Q: What does r²SCAN give for n = 2 Ruddlesden–Popper Sr$_{3}$Ti$_{2}$O$_{7}$?
A: The unit cell volume (24 atoms) is 311.3 Å³.

Q: What does PBEsol+D3 give for γ-nitrogen (N)?
A: The unit cell volume is 76.96 Å³ and the number of atoms in the cell is 4.

Q: What does PBEsol give for V5Mn4Cu (P4/mmm)?
A: The unit cell volume (Z = 1) is 116.1 Å³.

Task: estimate the TM result for MgHfIrTl (F-43m).
Answer: unit cell volume 284.5 Å³ and number of formula units Z 4

Task: estimate the LDA result for Sb$_{4}$Se$_{3}$Te$_{3}$ (Pm).
Answer: unit cell volume 587.5 Å³ and number of formula units Z 2

Q: What does r2SCAN+U give for MgSc$_{2}$VO$_{6}$ (P1)?
A: The unit cell volume (10 atoms) is 107.7 Å³.

Task: estimate the HSE06 result for Ag$_{2}$SeO$_{4}$ (Fddd).
Answer: unit cell volume (56 atoms) 858.5 Å³

Q: What does PBEsol give for Mg$_{5}$CdPt$_{4}$Au$_{2}$ (I4/mmm)?
A: The unit cell volume is 388.7 Å³ and the number of formula units Z is 2.

Q: What does PBE give for Fe$_{3}$Ni$_{2}$ (C2/m)?
A: The unit cell volume is 114.8 Å³ and the number of atoms in the cell is 10.

Q: What does PET-OMAD-S (machine-learned potential) give for SnSi$_{2}$ (P-3m1)?
A: The unit cell volume is 144.4 Å³ and the number of formula units Z is 2.

Task: estimate the PET-OMat-S (machine-learned potential) result for WMoAl10 (P312).
Answer: unit cell volume (12 atoms) 184.6 Å³

Task: estimate the HSEsol result for Tl$_{4}$CdF$_{6}$ (C2/m).
Answer: unit cell volume (22 atoms) 457.6 Å³ and volume per atom 20.80 Å³

Task: estimate the rigid-ion Morse (force field) result for TiSiO$_{4}$ (Cmmm).
Answer: unit cell volume (Z = 2) 112.4 Å³ and volume per atom 9.369 Å³

Task: estimate the PBEsol+D3(BJ) result for Zn$_{5}$CdGeO$_{8}$ (Immm).
Answer: unit cell volume (Z = 2) 316.4 Å³

Q: What does MACE-MPA-0 (machine-learned potential) give for BiTiO$_{3}$ (R3m)?
A: The unit cell volume (hexagonal axes, 15 atoms) is 196.8 Å³.

Task: estimate the r²SCAN result for Zr$_{3}$Fe$_{8}$Ga (R3m).
Answer: unit cell volume (hexagonal axes, Z = 3) 515.5 Å³ and volume per atom 14.32 Å³

Q: What does r²SCAN give for SrCo2Ge2 (I4/mmm)?
A: The unit cell volume is 179.2 Å³ and the number of formula units Z is 2.

Q: What does rev-vdW-DF2 give for C$_{2}$HgN$_{2}$S$_{2}$ (Cmce)?
A: The unit cell volume is 539.7 Å³ and the number of formula units Z is 4.

Q: What does r²SCAN give for Mg3RhAu2In3 (P-62m)?
A: The unit cell volume is 173.9 Å³ and the number of atoms in the cell is 9.

Q: What does MACE-MPA-0 (machine-learned potential) give for Ga$_{5}$AlSb$_{3}$As$_{3}$ (P3m1)?
A: The unit cell volume is 321.6 Å³, the number of atoms in the cell is 12 and the volume per atom is 26.80 Å³.

Task: estimate the r²SCAN result for NaFe$_{2}$S$_{3}$ (P2$_{1}$/m).
Answer: unit cell volume (Z = 2) 269.9 Å³

Q: What does r²SCAN give for antifluorite Mg2Sn (Fm-3m)?
A: The unit cell volume (12 atoms) is 307.8 Å³.

Q: What does LDA give for Sc3BTl (Pm-3m)?
A: The unit cell volume is 96.05 Å³ and the number of atoms in the cell is 5.

Task: estimate the Stillinger-Weber (force field) result for Cd4SeS3 (P-43m).
Answer: unit cell volume 204.2 Å³ and number of formula units Z 1

Q: What does r²SCAN give for Mg$_{4}$Au$_{3}$Ge (C2/m)?
A: The unit cell volume is 283.1 Å³ and the number of atoms in the cell is 16.

Q: What does SevenNet-0 (machine-learned potential) give for Sc$_{4}$Pd$_{4}$SnPb (P4/m)?
A: The unit cell volume is 197.5 Å³ and the number of formula units Z is 1.

Task: estimate the r²SCAN result for ordered Ga$_{0.375}$Al$_{0.625}$As (P3m1).
Answer: unit cell volume 365.5 Å³, number of atoms in the cell 16 and volume per atom 22.84 Å³

Q: What does PBEsol give for NiAs-type PtSn?
A: The unit cell volume (Z = 2) is 80.12 Å³ and the volume per atom is 20.03 Å³.

Q: What does r2SCAN+U give for Ni$_{2}$MoO$_{5}$ (I4$_{1}$/amd)?
A: The unit cell volume (32 atoms) is 407.0 Å³.

Q: What does r²SCAN give for La$_{2}$PtCu (Amm2)?
A: The unit cell volume is 202.1 Å³, the number of atoms in the cell is 8 and the volume per atom is 25.26 Å³.

Q: What does r²SCAN give for Sr3Ca3As4N2 (P-62m)?
A: The unit cell volume is 296.1 Å³, the number of formula units Z is 1 and the volume per atom is 24.67 Å³.

Task: estimate the PBEsol result for GdMnInO4 (I4mm).
Answer: unit cell volume 173.7 Å³ and number of formula units Z 2